DFT results

- SrPd2ZnGa [I-4m2]: r2SCAN convex hull distance ΔE<sub>hull</sub> 66 meV per atom, E<sub>coh</sub> per atom 3.49 eV atom⁻¹, electronic density of states at the Fermi level N(E<sub>F</sub>) 0.39 per eV per atom, bare linear specific-heat coefficient γ<sub>b</sub> 4.60 mJ/(mol K²), volumetric mass density 7.20 g/cm^3
- In<sub>2</sub>La<sub>5</sub>Pt [#55]: r2SCAN convex hull distance ΔE<sub>hull</sub> 23 meV per atom, E<sub>coh</sub> per atom 4.45 eV atom⁻¹, electronic density of states at the Fermi level N(E<sub>F</sub>) 1.03 per eV per atom, bare linear specific-heat coefficient γ<sub>b</sub> 19.52 mJ/(mol K²), volumetric mass density 7.13 g/cm^3, E<sub>form</sub> (SOC) -0.682 eV atom⁻¹
- PtNiSi [P42/mmc]: PBEsol+DMFT Sommerfeld coefficient γ 3.123 mJ/(mol K²)
- La2Ga3Ge [Pmm2]: r2SCAN convex hull distance ΔE<sub>hull</sub> 0.0 meV per atom, E<sub>coh</sub> per atom 4.23 eV atom⁻¹, electronic density of states at the Fermi level N(E<sub>F</sub>) 0.38 per eV per atom, bare linear specific-heat coefficient γ<sub>b</sub> 5.34 mJ/(mol K²), volumetric mass density 6.58 g/cm^3
- AgErS<sub>4</sub>U [#74]: r2SCAN+rVV10 (remark: 4f levels left out) convex hull distance ΔE<sub>hull</sub> 33 meV per atom, electronic density of states at the Fermi level N(E<sub>F</sub>) 0.09 per eV per atom, bare linear specific-heat coefficient γ<sub>b</sub> 1.47 mJ/(mol K²), volumetric mass density 6.13 g/cm^3, M<sub>tot</sub> (excl. 4f) 2 μB per formula unit
- IrMg<sub>5</sub>Rh<sub>4</sub> [#123]: r2SCAN convex hull distance ΔE<sub>hull</sub> 20 meV per atom, E<sub>coh</sub> per atom 4.18 eV atom⁻¹, electronic density of states at the Fermi level N(E<sub>F</sub>) 0.52 per eV per atom, bare linear specific-heat coefficient γ<sub>b</sub> 12.2 mJ/(mol K²), volumetric mass density 8.16 g/cm^3, E<sub>form</sub> (SOC) -0.426 eV atom⁻¹
- Al<sub>2</sub>GaNiSr<sub>2</sub> [#187]: PBEsol+DMFT Sommerfeld coefficient γ 11.652 mJ/(mol K²)
- Y8PtGa2 [C2/m]: r2SCAN convex hull distance ΔE<sub>hull</sub> 83 meV per atom, E<sub>coh</sub> per atom 4.52 eV atom⁻¹, electronic density of states at the Fermi level N(E<sub>F</sub>) 0.72 per eV per atom, bare linear specific-heat coefficient γ<sub>b</sub> 18.6 mJ/(mol K²), volumetric mass density 5.82 g/cm^3, E<sub>form</sub> (SOC) -0.487 eV atom⁻¹
- Cu7In3 with Ni on 6 of 28 Cu sites: r2SCAN volume change vs. the unreacted elements -10.25 %, heat of formation (ΔH<sub>form</sub>) -0.0628 eV/atom, decomposition energy (compound minus competing phases) 0.0303 eV/atom
- BaCuZn [C2/m]: r2SCAN convex hull distance ΔE<sub>hull</sub> 48 meV per atom, E<sub>coh</sub> per atom 2.57 eV atom⁻¹, electronic density of states at the Fermi level N(E<sub>F</sub>) 0.60 per eV per atom, bare linear specific-heat coefficient γ<sub>b</sub> 4.26 mJ/(mol K²), volumetric mass density 5.87 g/cm^3
- ZnPtTaO6 [P42nm]: r2SCAN convex hull distance ΔE<sub>hull</sub> 91 meV per atom, E<sub>coh</sub> per atom 5.28 eV atom⁻¹, electronic density of states at the Fermi level N(E<sub>F</sub>) 0.30 per eV per atom, bare linear specific-heat coefficient γ<sub>b</sub> 6.39 mJ/(mol K²), volumetric mass density 8.86 g/cm^3, E<sub>form</sub> (SOC) -1.720 eV atom⁻¹
- K<sub>2</sub>Te<sub>5</sub> [#12]: r2SCAN lowest optical phonon frequency at Γ (imaginary shown as negative) 45.82 cm-1, mean linear expansion coefficient α at room temperature 31.57 ×10⁻⁶ K⁻¹, Grüneisen γ(300 K) 1.460, heat capacity at constant pressure (300 K) 179.06 J/(mol K), entropy at 298.15 K 356.65 J/(mol K)
- AuHf<sub>2</sub>Zn [#123]: r2SCAN convex hull distance ΔE<sub>hull</sub> 103 meV per atom, E<sub>coh</sub> per atom 4.73 eV atom⁻¹, electronic density of states at the Fermi level N(E<sub>F</sub>) 0.60 per eV per atom, bare linear specific-heat coefficient γ<sub>b</sub> 5.68 mJ/(mol K²), volumetric mass density 13.85 g/cm^3, E<sub>form</sub> (SOC) -0.351 eV atom⁻¹
- Mg3MnO4 [I4/mmm]: harmonic phonons (r2SCAN+U, with PBEsol+U's Born charges) S<sub>vib</sub> (298 K, r2SCAN+U) 128.0 J/(mol K), phonon heat capacity at 298 K in the harmonic approximation (r2SCAN+U) 154.4 J/(mol K), wavenumber of the softest cell-doubling mode from r²SCAN+U (negative when imaginary) 156 cm-1, r2SCAN+U top-to-bottom frequency ratio of the first phonon gap (1 if gapless) 1.07, highest Γ-point phonon frequency without LO-TO splitting (r2SCAN+U) 520 cm-1, lowest phonon frequency ω<sub>min</sub> in r2SCAN+U (negative if imaginary, otherwise set to 0) 0 cm-1
- Mn<sub>3</sub>O<sub>2</sub>Sb<sub>2</sub>Sr<sub>2</sub> [#139]: r2SCAN convex hull distance ΔE<sub>hull</sub> 0.0 meV per atom, E<sub>coh</sub> per atom 4.18 eV atom⁻¹, electronic density of states at the Fermi level N(E<sub>F</sub>) 0.23 per eV per atom, bare linear specific-heat coefficient γ<sub>b</sub> 4.86 mJ/(mol K²), volumetric mass density 5.70 g/cm^3, E<sub>form</sub> (SOC) -1.504 eV atom⁻¹
- Zr2Ti3Ir [R-3m]: PBEsol+DMFT Sommerfeld coefficient γ 16.302 mJ/(mol K²)